Calculated properties

[HSE06 hybrid DFT] BaZr3O4F6 (space group Fm-3m): calculated bandgap energy = 6.17 eV
[r2SCAN meta-GGA] ScMg5Pd2 (space group Immm): unscreened free-carrier plasma energy ħω_p = 5.18 eV, smallest principal Drude plasma energy ħω_p = 5.13 eV, lowest plasmon frequency = 11.10 eV, localized surface plasmon resonance quality factor −ε1/ε2 at 633 nm = 1.0, solar energy absorption of an opaque layer = 26 %, luminous transmittance of a 10 nm thick film = 32 %
[r2SCAN meta-GGA] B substituting for Si at the β-Si3N4/Si(111) interface, 1.95×10¹⁴ per cm² (remark: another sort of site lies lower; a nearly equal site gives another shift; includes band bending; an idealized interface; this method failed its lab check): upward shift of the Si3N4 band edges relative to silicon caused by the dopant = 0.33 eV
[r2SCAN meta-GGA] Ca5MnP4 (space group Cm): Vzz at the Mn nucleus = 1.20 ×10²¹ V/m², manganese electric field gradient (EFG) asymmetry parameter = 0.12, abs(CQ) for Mn = 9.60 MHz, highest zero-field quadrupole resonance frequency of the Mn nuclei = 2.87 MHz
[r2SCAN meta-GGA] BaFe2S3 (space group Pmc21): enthalpy of formation = -1.24 eV/atom
[r2SCAN meta-GGA] tetragonal La-1111: abs(CQ) for O = 0.596 MHz, highest zero-field quadrupole resonance frequency of the O nuclei = 0.169 MHz
[r²SCAN+rVV10] RhAuBi6 (space group C2/m): mean Bader atomic volume of rhodium = 21.0 Å³, mean Bader atomic volume of gold = 25.9 Å³, mean Bader atomic volume of bismuth = 31.9 Å³
[r2SCAN meta-GGA] ScZr6N8 (space group Fm-3m) (remark: metallic, and in good metals electrons carry most of the heat): electronic thermal conductivity from the Wiedemann–Franz law at room temperature = 40 W/m·K, ratio of bulk modulus to shear modulus = 1.41, longitudinal sound velocity = 8.63 km s⁻¹, transverse elastic wave velocity vt = 5.21 km s⁻¹, mean sound velocity vm = 5.76 km s⁻¹, T_Debye = 739 K, lower limit of lattice thermal conductivity = 2.0 W/m·K
[r2SCAN meta-GGA] rock salt titanium nitride (space group Fm-3m): perceptual lightness L* = 87, color coordinate a* = -3, colour coordinate b* = 54, CIELAB chroma C* = 54
[r²SCAN+rVV10] Bi3GeS6 (space group Cmc21): total magnetic moment per atom = 0.00 μB/atom
[r2SCAN meta-GGA] LaAsP4 (110) surface (space group P21/m): surface energy = 0.67 J/m^2
[r2SCAN meta-GGA] Ca2ScAlSe5 (space group Cmc21): elastic stiffness C44 = 24.2 GPa, elastic stiffness C55 = 30.2 GPa, elastic stiffness C66 = 28.0 GPa
[r²SCAN+rVV10] Ba2Zn2Sb2O (space group P63/mmc): root mean square atomic displacement (Ba, ∥ c, 298 K) = 0.101 Å, rms vibrational amplitude of barium in a direction perpendicular to c at 298 K = 0.097 Å, root mean square atomic displacement (Zn, ∥ c, 298 K) = 0.095 Å, rms vibrational amplitude of zinc in a direction perpendicular to c at 298 K = 0.102 Å, root mean square atomic displacement (Sb, ∥ c, 298 K) = 0.096 Å, rms vibrational amplitude of antimony in a direction perpendicular to c at 298 K = 0.088 Å
[r2SCAN meta-GGA] GeP4 (space group P21/c): Ge 4s PDOS per atom integrated over occupied states = 1.8, occupied Ge 4s band center relative to the Fermi level = -7.73 eV, Ge 4p PDOS per atom integrated over occupied states = 2.1, occupied Ge 4p band center relative to the Fermi level = -5.05 eV, P 3p PDOS per atom integrated over occupied states = 3.4, occupied P 3p band center relative to the Fermi level = -5.30 eV
[r²SCAN+D4] VSCl (space group Pmmn) (remark: the magnetic order is undecided): maximum on-site magnetic moment = 1.68 Bohr magnetons, magnetisation μ0M = 0.00 T, lowest energy among non-FM spin configurations, referenced to FM = -1 meV per magnetic atom
[r2SCAN meta-GGA] Ba6Ag5Zn (space group Cmmm): perceptual lightness L* = 65, color coordinate a* = -2, colour coordinate b* = -19, CIELAB chroma C* = 19
[r2SCAN meta-GGA] ZrNiPtZn (space group F-43m): DOS(EF) = 0.40 per eV per atom
[r2SCAN meta-GGA] Fe7P4 (space group P-6m2): shear modulus = 88.6 GPa, E = 224 GPa, lateral contraction ratio ν = 0.26, theoretical density = 6.72 g/cm^3, bulk modulus of elasticity = 158 GPa, universal anisotropy = 0.02
[r²SCAN+U] V3O4F2 (space group Pmn21): pressure derivative of the band gap = -9.0 meV/GPa, calculated band-gap deformation potential dE_g/d ln V = 1.71 eV, calculated slope of the minimum direct gap vs. ln(V/V0) = 1.62 eV, volume dependence of the magnetic moment, ∂ln m/∂ln V = 0.20, bulk modulus of elasticity = 190 GPa
[GLLB-SC] Ca4AsTe2Cl (space group I4/mmm), on the lattice of Ca4SbTe2Cl: calculated Eg^dir = 3.409 eV
[r2SCAN meta-GGA] La3Ti2TaO11 (space group Pmc21): NN Ti–O separation = 1.78 Å, NN Ta–O separation = 1.89 Å, NN La–O separation = 2.39 Å
[r²SCAN and r²SCAN+rVV10] C3H4AgN3 (space group Pna21) (remark: signs depend on the cell's orientation): linear electrooptic coefficient r51 (ionic term) = 0.36 pm/V, linear electrooptic coefficient r13 (ionic term) = 0.39 pm/V, linear electrooptic coefficient r42 (ionic term) = -0.49 pm/V, linear electrooptic coefficient r23 (ionic term) = -0.25 pm/V, linear electrooptic coefficient r33 (ionic term) = 0.43 pm/V
[r²SCAN+rVV10 with HSE06 band edges] Cd3BeTe4 (space group I-42m), hydrogen interstitial defect, in the growth that favours it most: formation energy (EF = Eg/2) = 1.84 eV
[r²SCAN+rVV10] Rb2BiPuS4 (space group P2/m): magnitude of the spin contribution to the plutonium magnetic moment in the presence of SOC = 4.56 Bohr magnetons
[r2SCAN meta-GGA] SrCaZn2 (space group R3m): Zn 3d PDOS per atom integrated over occupied states = 10, occupied Zn 3d band center relative to the Fermi level = -7.38 eV
[r²SCAN's bands fitted to HSE06's (with spin-orbit coupling)] silver indium telluride (space group Pna21), temperature: 900, bands: hse06, carriers: holes, doping: 19: Eg used (HSE06+SOC) = 0.85 eV
[rev-vdW-DF2] Sc3ZrO6 (space group P21/m): DOS within ~0.4 eV of EF = 0.113 states/eV per atom
[WC] Ti2Nb2Ru (space group R-3m): DOS within ~0.4 eV of EF = 1.098 states/eV per atom
[the study of adsorption in HSE06 (starting from r²SCAN's structures)] Ir6ZnAl5 (space group Cmmm), (010) surface (remark: on one of two sides that nearly tie): ΔE_H* (HSE06) = -0.72 eV, ΔE_S* (HSE06) = -1.489 eV, hydrogen adsorption energy minus sulfur adsorption energy with the HSE06 hybrid functional = 0.77 eV
[HSE06 hybrid DFT] RbYIn2Br6 (space group R3), +0.8% biaxial strain in the (10-10) plane: mean atomic volume = 41.2 Å³/atom
[r2SCAN meta-GGA] Sc4Pt5Zn (space group P4/mmm): perceptual lightness L* = 76, color coordinate a* = 2, colour coordinate b* = 22, CIELAB chroma C* = 22
[r²SCAN with HSE06 band edges] Y3CuO6 (space group P-1), interstitial H, in equilibrium with the phases into which the crystal would decompose: E_f(q = +1, EF = E_VBM) = -0.67 eV, E_f(q = 0, EF = E_VBM) = 0.78 eV